First-principles data

Compound  Space group  Method  Spectral width of the indefinite-permittivity range [eV]  Mean interband ε″ (800–2500 nm)
Ba₂Sr₃In₅Sn  P-6m2  r2SCAN  0.00  32
Sc₃ZrCu₂  P4mm  r2SCAN  0.00  39
VRh₂Pt  P4/mmm  r2SCAN  0.00  66
Y₃Mg₃CuAgAl  P-6  r2SCAN  0.00  37
ZrZn3  Pmmn  r2SCAN  0.00  30
Ca₂SnBi₆  C2/m  r²SCAN+rVV10  0.00  54
PtSn5  I4/mcm  r2SCAN  0.00  69
Rh2AuIn2  P4/mbm  r2SCAN  0.00  33
Ni8BP2  C2/m  r2SCAN  0.00  33
RhPd₂AuIn₄  R-3m  r2SCAN  0.00  18
Ag₄ZnIn₂  C2/m  r2SCAN  0.00  50
Pt₈Al₂Ge  C2/m  r2SCAN  0.00  46